Simulation summary

r2SCAN meta-GGA predicts that TcH in #194 has a cell volume of 31.88 Å³ and a number of atoms in the cell of 4. DFT (PBEsol) gives CaPb3F8 in #221 a cell volume of 193.1 Å³ and a number of formula units Z of 1. r2SCANh predicts that Sr2InNbO6 in #225 has a cell volume (Z = 4) of 541.6 Å³. r2SCAN meta-GGA gives lanthanum(III) selenite in #2 a cell volume (28 atoms) of 445.8 Å³. DFT-LDA gives Al2SeS in #187 a cell volume of 181.2 Å³ and a number of atoms in the cell of 8. DFT (PBEsol) gives zinc-blende gallium(III) arsenide in #216 a cell volume of 181.4 Å³ and a number of formula units Z of 4. r2SCAN meta-GGA gives CsZnGaSe3 in #38 a cell volume (48 atoms) of 1374 Å³. PET-MAD-S 1.6 (machine-learned potential) gives GeSnSTe in #123 a cell volume of 106.0 Å³ and a number of formula units Z of 1. DFT (PBEsol) gives V2MoSi in #40 a cell volume (16 atoms) of 210.2 Å³. PET-MAD-S 1.6+D3(BJ) (machine-learned potential) gives ZrNAt in #59 a cell volume (6 atoms) of 150.5 Å³. r2SCAN+rVV10 gives Y6As2Te3S in #12 a cell volume of 624.7 Å³, a number of formula units Z of 2 and a volume per atom of 26.03 Å³. DFT (PBEsol) gives TiCuB in #164 a cell volume (Z = 2) of 68.08 Å³. MACE-MPA-0+D3(BJ) (machine-learned potential) gives SnSi2O6 in #5 a cell volume of 253.5 Å³, a number of formula units Z of 2 and a volume per atom of 14.08 Å³. r2SCAN+rVV10 gives C4H3N5O3 in #14 a cell volume of 615.0 Å³ and a number of atoms in the cell of 60. r2SCAN meta-GGA predicts that LiCa2FeN2 in #136 has a cell volume of 188.4 Å³, a number of formula units Z of 2 and a volume per atom of 15.70 Å³. r2SCAN meta-GGA gives Sc3Rh4 in #148 a cell volume (hexagonal axes, 42 atoms) of 672.8 Å³ and a volume per atom of 16.02 Å³. MACE-MPA-0 (machine-learned potential) predicts that LaGaO in #129 has a cell volume of 129.6 Å³, a number of formula units Z of 2 and a volume per atom of 21.60 Å³. PBE+U gives Co2Cr2Nb2O9 in #9 a cell volume of 699.6 Å³ and a number of atoms in the cell of 60. r2SCAN+D3(BJ) predicts that PdGeSe4 in #10 has a cell volume of 134.3 Å³ and a number of formula units Z of 1. vdW-DF2 predicts that MgCdPt4Ga2 in Cmmm has a cell volume (16 atoms) of 281.4 Å³. PET-OMAD-S (machine-learned potential) predicts that LaCu4In in Cmmm has a cell volume (12 atoms) of 203.8 Å³. HSE06 hybrid DFT predicts that kesterite copper zinc tin selenide has a cell volume of 375.5 Å³ and a number of formula units Z of 2. DFT (PBE) gives TaNiP in #62 a cell volume of 156.1 Å³, a number of atoms in the cell of 12 and a volume per atom of 13.01 Å³. DFT-LDA predicts that Mg2Cl3Br in P3m1 has a cell volume of 130.8 Å³, a number of formula units Z of 1 and a volume per atom of 21.80 Å³.